Computed values

Tl2Sn2Te3 (R-3m) | r2SCAN+rVV10 | volume of the conventional unit cell (hexagonal axes, Z = 3) 692.2 Å³ | volume per atom 32.96 Å³
LiEr3SiS7 (P63) | r2SCAN+rVV10 | unit-cell volume (24 atoms) 461.0 Å³
Hf2ZrTiS8 (I-4) | DFT-PBEsol | unit-cell volume 472.5 Å³ | number of formula units Z 2
MnCoBi4 (P2/m) | SevenNet-l3i5 (machine-learned potential) (remark: doubtful: it relaxed to a cell whose proportions differ from the given one's by over 8%) | unit cell volume 149.0 Å³ | number of atoms in the cell 6 | volume per atom 24.84 Å³
Zr3MoIr2 (Cmmm) | hybrid DFT (HSE06) | conventional cell volume (12 atoms) 212.8 Å³
PtPb2 (P-3m1) | PBE+D3(BJ) | volume of the conventional unit cell 77.41 Å³ | number of formula units Z 1
Al4SeS3Cl4 (P3m1) | rVV10 | conventional cell volume 290.5 Å³ | number of formula units Z 1
Rb2SrSe2O8 (R-3m) | MACE-MPA-0 (machine-learned potential) | cell volume V (hexagonal axes, 39 atoms) 673.2 Å³
CuAg6Au5 (Immm) | DFT (r2SCAN) | volume of the conventional unit cell (24 atoms) 406.3 Å³
Ni2In-type Rb2S (P63/mmc) | r2SCAN+rVV10 | volume of the unit cell 189.8 Å³ | number of formula units Z 2 | volume per atom 31.63 Å³
SnGeCSi9 (Cm) | DFT-PBEsol | unit cell volume 464.0 Å³ | number of atoms in the cell 24
CaYAlHfO6 (P-1) | DFT (r2SCAN) | volume of the unit cell (20 atoms) 228.2 Å³
RbCdGeAs2 (P-1) | hybrid DFT (HSE06) | unit cell volume 571.5 Å³ | number of atoms in the cell 20 | volume per atom 28.57 Å³
wurtzite indium(III) nitride (P63mc) | SevenNet-l3i5 (machine-learned potential) | unit cell volume 64.45 Å³ | number of formula units Z 2
La(OH)3 (lanthanum(III) hydroxide) (Imm2) | r2SCAN+D4 | cell volume V (Z = 2) 142.9 Å³
IrPt3Si4 (Pm) | MACE-MPA-0 (machine-learned potential) | conventional cell volume (8 atoms) 120.2 Å³
Al9P (Pmm2) | DFT (r2SCAN) | unit cell volume 342.8 Å³ | number of atoms in the cell 20
C-type yttrium(III) oxide | DFT-PBE | unit cell volume (Z = 16) 1211 Å³ | volume per atom 15.14 Å³
Ti2O (dititanium monoxide) (Pnnm) | DFT-PBEsol | cell volume 70.70 Å³ | number of atoms in the cell 6
FeAs2 (iron diarsenide) (Pnnm) | DFT-PBE | unit-cell volume (6 atoms) 91.78 Å³
Sr2Sb2O7 (strontium pyroantimonate) (Imma) | HSEsol | unit-cell volume 583.4 Å³ | number of formula units Z 4
Y6Fe9Co4Sb (I4/mcm) | DFT (r2SCAN) | volume of the conventional unit cell 1443 Å³ | number of atoms in the cell 80 | volume per atom 18.04 Å³
MoSnTe4 (P3m1) | r2SCAN+rVV10 | volume of the unit cell (Z = 1) 175.2 Å³
L12 Fe3Ga | CHGNet 0.3.0 (machine-learned potential) | unit cell volume 47.98 Å³ | number of atoms in the cell 4
CdMn3Te4 (P-3m1) | PET-OMat-S (machine-learned potential) (remark: not the ground state) | unit cell volume 198.6 Å³ | number of atoms in the cell 8 | volume per atom 24.83 Å³
InAl3N2As2 (Cm) | DFT-PBEsol | unit cell volume 266.1 Å³ | number of formula units Z 2 | volume per atom 16.63 Å³
RuIn3 (P42/mnm) | optPBE-vdW | unit cell volume 374.5 Å³ | number of formula units Z 4 | volume per atom 23.41 Å³
TaSbS5 (I4mm) | MACE-MPA-0 (machine-learned potential) | cell volume V (Z = 2) 496.5 Å³
V6CN2 (P-31m) | DFT (LDA) | unit cell volume (9 atoms) 91.49 Å³
B6P (boron subphosphide) (R-3m) | PET-OMat-S (machine-learned potential) | cell volume V (hexagonal axes, Z = 6) 368.1 Å³
Cs2FeF5 (P4/mmm) | MACE-MPA-0+D3(BJ) (machine-learned potential) | cell volume (8 atoms) 188.2 Å³
AuCu2Sn3 (C2/m) | DFT-PBEsol | unit-cell volume 472.4 Å³ | number of atoms in the cell 24